Hf$_2$Ni$_2$Rh$_4$C (No. 139) was studied in DFT (r2SCAN), where its bulk modulus B$_0$ equals 233 GPa.
Within DFT (r2SCAN), Mg$_6$ZrO$_8$ (No. 225) is found to have a bulk modulus B$_0$ of 137 GPa.
Ca2MgS3 (P-3m1) was studied in PET-OMat-S (machine-learned potential), where its bulk modulus B$_0$ equals 62 GPa.
CaCrP4O12 (C2/c) was studied in r2SCAN+U, where its bulk modulus B$_0$ equals 43 GPa.
Within DFT (PBEsol), TaWGe$_2$Si$_2$ (No. 123) is found to have a bulk modulus B$_0$ of 195 GPa.
ZrPtCu$_4$ (No. 216) was studied in DFT (r2SCAN), where its bulk modulus B$_0$ equals 184 GPa.
Within DFT (r2SCAN), V$_3$CoGaN (No. 198) is found to have a bulk modulus B$_0$ of 229 GPa.
Ti$_2$AlN (No. 166) was studied in DFT (r2SCAN), where its bulk modulus B$_0$ equals 163 GPa. In experiments on Ti2AlN (MAX phase, P63/mmc), the bulk modulus is 169 GPa.
Ca$_3$Au$_8$Ga$_3$ (No. 12) was studied in DFT (r2SCAN), where its bulk modulus B$_0$ equals 88 GPa.
Within r2SCAN+U, MnSeO$_4$ (No. 31) is found to have a bulk modulus B$_0$ of 68 GPa.
Within AM05, L12 CoPt$_3$ is found to have a bulk modulus B$_0$ of 253 GPa.
Mg$_4$NiO$_5$ (No. 139) was studied in r2SCAN+U, where its bulk modulus B$_0$ equals 173 GPa.
Within DFT (r2SCAN), CuMn$_4$AlSe$_8$ (No. 216) is found to have a bulk modulus B$_0$ of 71 GPa.
Within r2SCAN+rVV10, BaAg$_2$SiSe$_2$S$_2$ (No. 5) is found to have a bulk modulus B$_0$ of 45 GPa.
Within DFT (PBEsol), RbCdInCl$_6$ (No. 149) is found to have a bulk modulus B$_0$ of 16 GPa.
Within r2SCAN+rVV10, ordered Ba0.5Sr0.5RhSi (P4mm) is found to have a bulk modulus B$_0$ of 39 GPa.
Within DFT (r2SCAN), eta-carbide W$_6$Ni$_6$C is found to have a bulk modulus B$_0$ of 314 GPa.
Within DFT (r2SCAN), LaNiGa (No. 14) is found to have a bulk modulus B$_0$ of 65 GPa.
Within r2SCAN+rVV10, RuOCl$_2$ (No. 71) is found to have a bulk modulus B$_0$ of 55 GPa.
SrNi$_2$Ga$_3$ (No. 191) was studied in PET-OMat-S (machine-learned potential), where its bulk modulus B$_0$ equals 82 GPa.
Ir$_7$Zn$_4$Ge$_6$ (No. 229) was studied in DFT (r2SCAN), where its bulk modulus B$_0$ equals 197 GPa.
Zr$_2$RuAl$_3$ (No. 194) was studied in DFT (r2SCAN), where its bulk modulus B$_0$ equals 145 GPa.
Rb2PtH6 (Fm-3m) was studied in DFT (r2SCAN), where its bulk modulus B$_0$ equals 16 GPa.
RuOsTe$_4$ (No. 10) was studied in r2SCAN+rVV10, where its bulk modulus B$_0$ equals 127 GPa.
Within DFT (r2SCAN), Ta$_4$V$_2$C$_3$As$_3$ (No. 15) is found to have a bulk modulus B$_0$ of 212 GPa.
Fe6Ru7Ga (R-3) was studied in DFT (r2SCAN), where its bulk modulus B$_0$ equals 232 GPa.
Within DFT (r2SCAN), Pt$_5$Ag (No. 65) is found to have a bulk modulus B$_0$ of 237 GPa.
Within DFT (PBEsol), NbAu$_3$ (No. 59) is found to have a bulk modulus B$_0$ of 196 GPa.
Within DFT (r2SCAN), Ir$_3$In$_4$ (No. 166) is found to have a bulk modulus B$_0$ of 159 GPa.
Within DFT (r2SCAN), La$_2$O$_2$(SO$_4$) (No. 15) is found to have a bulk modulus B$_0$ of 111 GPa.
Within DFT (PBEsol), MgPt$_3$Ga$_3$ (No. 148) is found to have a bulk modulus B$_0$ of 149 GPa.
Within DFT (r2SCAN), HfZr$_2$NiRh$_2$In$_3$ (No. 38) is found to have a bulk modulus B$_0$ of 146 GPa.